First-principles data

compound, space group, system, functional, surface electron affinity χ [eV], observed
VZnO₃, Cmcm, "(110) face, Zn-terminated, with 3 O beneath, from the bulk band edges", HSE06, 2.40, -
double perovskite TaAlCa₂O₆, -, "(101̄) face, terminated by half a layer of O, with half a layer of O, O, Ca₂AlTa, O and 2 O beneath, from the bulk band edges", HSE06, 2.03, -
TaCuSrS₄, P2₁/m, "(010) face, t_film = 8.3 Å", HSE06, 3.27, -
cesium uranate, I4/mmm, "(100) face, t_film = 4.4 Å", PBEsol, 1.85, -
W₃Ca₂O₈, Cm, "(223̄) face, terminated by WO2 (out of W3Ca2O8), with Ca2W2O6 (out of W3Ca2O8) and W3Ca2O8 beneath, from the bulk band edges", r²SCAN+U, 2.73, -
TaNbO4, C2/m, "(110) surface, ending in O over O and Ta, from the bulk band edges", r²SCAN, 3.38, -
cubic indium oxide, -, "(110) face, In-terminated, with 3 O beneath, from the bulk band edges", HSE06, 4.36, In2O3 (Ia-3): surface electron affinity 4.5 eV
CdCu₂GeSe₂S₂, Fmm2, "(111) face, terminated by half a layer of Cd, with Se beneath, from the bulk band edges", HSE06, 3.97, -